Compound	Symmetry	Theory	Result
La3Cu2In3	P-62m	r2SCAN meta-GGA	occupation n_5d per La atom 2.3; centre of gravity of the occupied La 5d states with respect to the Fermi energy -2.01 eV; occupation n_4f per La atom 0.2; centre of gravity of the occupied La 4f states with respect to the Fermi energy -1.39 eV; occupation n_3d per Cu atom 9.7; centre of gravity of the occupied Cu 3d states with respect to the Fermi energy -3.31 eV
LiNpCu₂P₂	P-3m1	r2SCAN meta-GGA	occupation n_6d per Np atom 2.5; occupation n_5f per Np atom 4.2; centre of gravity of the occupied Np 5f states with respect to the Fermi energy -1.11 eV; occupation n_3d per Cu atom 9.7; centre of gravity of the occupied Cu 3d states with respect to the Fermi energy -3.86 eV; occupation n_3p per P atom 4.1
TaZn₃Ga₃	R-3m	r2SCAN meta-GGA	occupation n_5d per Ta atom 4.8; centre of gravity of the occupied Ta 5d states with respect to the Fermi energy -2.71 eV; occupation n_3d per Zn atom 10; centre of gravity of the occupied Zn 3d states with respect to the Fermi energy -7.87 eV; occupation n_4s per Ga atom 1.1; centre of gravity of the occupied Ga 4s states with respect to the Fermi energy -7.26 eV
NiAg3Al6	Pnnm	r2SCAN meta-GGA	occupation n_3d per Ni atom 8.9; centre of gravity of the occupied Ni 3d states with respect to the Fermi energy -2.78 eV; occupation n_4d per Ag atom 9.7; centre of gravity of the occupied Ag 4d states with respect to the Fermi energy -6.23 eV; occupation n_3p per Al atom 2.3; centre of gravity of the occupied Al 3p states with respect to the Fermi energy -4.15 eV
Zr₂Co₃Ga	P6₃/mmc	r2SCAN meta-GGA	occupation n_4p per Ga atom 2.8; centre of gravity of the occupied Ga 4p states with respect to the Fermi energy -3.08 eV
KPrCr2O8	P-3m1	r2SCAN meta-GGA	occupation n_2p per O atom 4.7; mean energy of the filled oxygen 2p states measured from the valence band edge -1.78 eV
Ca₄AgAu₃	Pmm2	r2SCAN meta-GGA	occupation n_4d per Ag atom 9.9; centre of gravity of the occupied Ag 4d states with respect to the Fermi energy -5.24 eV; occupation n_5d per Au atom 9.8; centre of gravity of the occupied Au 5d states with respect to the Fermi energy -4.80 eV
Ce(SO₄)(OH)	P2₁/c	r2SCAN+U	occupation n_3p per S atom 1.2; mean energy of the filled sulfur 3p states measured from the valence band edge -8.47 eV; occupation n_2p per O atom 4.8; mean energy of the filled oxygen 2p states measured from the valence band edge -4.95 eV
NbNi₉Sb₂	P4/mmm	r2SCAN meta-GGA	occupation n_5p per Sb atom 3.6; centre of gravity of the occupied Sb 5p states with respect to the Fermi energy -5.39 eV
Ca₂Ni₃AgAs₄	P-4m2	r2SCAN meta-GGA	occupation n_3d per Ni atom 8.9; centre of gravity of the occupied Ni 3d states with respect to the Fermi energy -1.99 eV; occupation n_4d per Ag atom 9.8; centre of gravity of the occupied Ag 4d states with respect to the Fermi energy -5.45 eV; occupation n_4s per As atom 1.7; centre of gravity of the occupied As 4s states with respect to the Fermi energy -11.53 eV
Sc₄CoRh₂	R-3m	r2SCAN meta-GGA	occupation n_3d per Sc atom 1.8; centre of gravity of the occupied Sc 3d states with respect to the Fermi energy -1.86 eV; occupation n_3d per Co atom 7.9; centre of gravity of the occupied Co 3d states with respect to the Fermi energy -1.57 eV; occupation n_4d per Rh atom 8.5; centre of gravity of the occupied Rh 4d states with respect to the Fermi energy -2.77 eV
Rh₂PdSn	I4/mmm	r2SCAN meta-GGA	occupation n_4d per Rh atom 8.4; centre of gravity of the occupied Rh 4d states with respect to the Fermi energy -2.27 eV; occupation n_4d per Pd atom 9.2; centre of gravity of the occupied Pd 4d states with respect to the Fermi energy -3.03 eV; occupation n_5s per Sn atom 1.3; centre of gravity of the occupied Sn 5s states with respect to the Fermi energy -8.24 eV
Hf₆PtSn₂	P-62m	r2SCAN meta-GGA	occupation n_5d per Hf atom 3.1; centre of gravity of the occupied Hf 5d states with respect to the Fermi energy -1.87 eV; occupation n_5d per Pt atom 8.7; centre of gravity of the occupied Pt 5d states with respect to the Fermi energy -4.64 eV; occupation n_5s per Sn atom 1.3; centre of gravity of the occupied Sn 5s states with respect to the Fermi energy -8.14 eV
SrAu₃Si₂	C2/m	r2SCAN meta-GGA	occupation n_5d per Au atom 9.6; centre of gravity of the occupied Au 5d states with respect to the Fermi energy -5.10 eV; occupation n_3p per Si atom 3.3; centre of gravity of the occupied Si 3p states with respect to the Fermi energy -3.63 eV
C₇H₁₁NO₃S	Cc	r2SCAN+rVV10	occupation n_2p per C atom 2.9; mean energy of the filled carbon 2p states measured from the valence band edge -4.83 eV; occupation n_1s per H atom 0.7; mean energy of the filled hydrogen 1s states measured from the valence band edge -4.91 eV; occupation n_2p per O atom 4.7; mean energy of the filled oxygen 2p states measured from the valence band edge -3.35 eV
La₃NbO₇	C222₁	r2SCAN meta-GGA	occupation n_2p per O atom 4.8; mean energy of the filled oxygen 2p states measured from the valence band edge -1.64 eV
YTiSi3	P63/mmc	r2SCAN meta-GGA	occupation n_4d per Y atom 2.1; centre of gravity of the occupied Y 4d states with respect to the Fermi energy -3.33 eV; occupation n_3d per Ti atom 3.1; centre of gravity of the occupied Ti 3d states with respect to the Fermi energy -1.96 eV; occupation n_3p per Si atom 2.9; centre of gravity of the occupied Si 3p states with respect to the Fermi energy -3.48 eV
Tl₃Mg₂PaS₆	C2/m	r2SCAN meta-GGA	occupation n_3p per S atom 4.8; mean energy of the filled sulfur 3p states measured from the valence band edge -1.98 eV
TlAgUS₃	Cmcm	r2SCAN+rVV10	occupation n_6s per Tl atom 1.9; mean energy of the filled thallium 6s states measured from the valence band edge -5.14 eV; occupation n_6p per Tl atom 0.9; occupation n_4d per Ag atom 9.7; mean energy of the filled silver 4d states measured from the valence band edge -4.77 eV; occupation n_6d per U atom 2.4
Eu₂VO₄	C2/m	r2SCAN+U	occupation n_2p per O atom 4.9; centre of gravity of the occupied O 2p states with respect to the Fermi energy -4.56 eV
HgFe(SCN)₄	I-4	r2SCAN meta-GGA	occupation n_5d per Hg atom 10; mean energy of the filled mercury 5d states measured from the valence band edge -7.41 eV; occupation n_3d per Fe atom 6.2; mean energy of the filled iron 3d states measured from the valence band edge -3.32 eV; occupation n_2p per C atom 2.1; mean energy of the filled carbon 2p states measured from the valence band edge -5.67 eV
Na₂MgMn₂O₆	C2/m	r2SCAN+U	occupation n_3d per Mn atom 4.8; mean energy of the filled manganese 3d states measured from the valence band edge -3.52 eV; occupation n_2p per O atom 5.1; mean energy of the filled oxygen 2p states measured from the valence band edge -2.27 eV
Ca₅Bi₃O	I4/mcm	r2SCAN+rVV10	occupation n_6s per Bi atom 1.8; centre of gravity of the occupied Bi 6s states with respect to the Fermi energy -10.39 eV; occupation n_6p per Bi atom 4.7; centre of gravity of the occupied Bi 6p states with respect to the Fermi energy -1.82 eV; occupation n_2p per O atom 5.4; centre of gravity of the occupied O 2p states with respect to the Fermi energy -4.01 eV
Ba₂Pt₄CuIn₃	P-4m2	r2SCAN meta-GGA	occupation n_5s per In atom 1.4; centre of gravity of the occupied In 5s states with respect to the Fermi energy -5.81 eV; occupation n_5p per In atom 2.2; centre of gravity of the occupied In 5p states with respect to the Fermi energy -3.08 eV
Pd₅CuAu₄	P4/mmm	r2SCAN meta-GGA	occupation n_4d per Pd atom 9.4; centre of gravity of the occupied Pd 4d states with respect to the Fermi energy -2.12 eV; occupation n_3d per Cu atom 9.7; centre of gravity of the occupied Cu 3d states with respect to the Fermi energy -2.05 eV; occupation n_5d per Au atom 9.7; centre of gravity of the occupied Au 5d states with respect to the Fermi energy -4.00 eV
In₂PuO₆	P4₂/mnm	r2SCAN+U	occupation n_5s per In atom 0.5; mean energy of the filled indium 5s states measured from the valence band edge -5.25 eV; occupation n_5p per In atom 0.6; mean energy of the filled indium 5p states measured from the valence band edge -3.41 eV; occupation n_6d per Pu atom 1.5; mean energy of the filled plutonium 6d states measured from the valence band edge -3.49 eV
Rb2InBr3	C2/c	r2SCAN+rVV10	occupation n_4p per Rb atom 6.0; mean energy of the filled rubidium 4p states measured from the valence band edge -10.31 eV; occupation n_5s per In atom 1.9; mean energy of the filled indium 5s states measured from the valence band edge -2.47 eV; occupation n_5p per In atom 0.9; occupation n_4p per Br atom 5.6
Ba₄ZnTiTa₂O₁₂	I4₁/amd	r2SCAN meta-GGA	occupation n_5p per Ba atom 5.9; mean energy of the filled barium 5p states measured from the valence band edge -10.58 eV; occupation n_3d per Zn atom 9.9; mean energy of the filled zinc 3d states measured from the valence band edge -4.36 eV; occupation n_3d per Ti atom 2.0; mean energy of the filled titanium 3d states measured from the valence band edge -3.40 eV
Na₂Mg₂(C₂O₄)₃·2H₂O	P2₁/c	r2SCAN+rVV10	occupation n_1s per H atom 0.4; mean energy of the filled hydrogen 1s states measured from the valence band edge -7.00 eV; occupation n_2p per C atom 1.9; mean energy of the filled carbon 2p states measured from the valence band edge -6.10 eV; occupation n_2p per O atom 4.8; mean energy of the filled oxygen 2p states measured from the valence band edge -3.16 eV
Pd₄CuAg₄	I4/mmm	r2SCAN meta-GGA	occupation n_4d per Pd atom 9.5; centre of gravity of the occupied Pd 4d states with respect to the Fermi energy -2.05 eV; occupation n_3d per Cu atom 9.8; centre of gravity of the occupied Cu 3d states with respect to the Fermi energy -2.06 eV; occupation n_4d per Ag atom 9.8; centre of gravity of the occupied Ag 4d states with respect to the Fermi energy -4.44 eV
YAg3Al2	Cmmm	r2SCAN meta-GGA	occupation n_4d per Y atom 2.1; centre of gravity of the occupied Y 4d states with respect to the Fermi energy -2.12 eV; occupation n_4d per Ag atom 9.7; centre of gravity of the occupied Ag 4d states with respect to the Fermi energy -5.55 eV; occupation n_3p per Al atom 2.7; centre of gravity of the occupied Al 3p states with respect to the Fermi energy -3.18 eV
Ta₂MnFeIr₂Zn₂	P-4m2	r2SCAN meta-GGA	occupation n_5d per Ir atom 8.0; centre of gravity of the occupied Ir 5d states with respect to the Fermi energy -3.48 eV; occupation n_3d per Zn atom 9.9; centre of gravity of the occupied Zn 3d states with respect to the Fermi energy -7.34 eV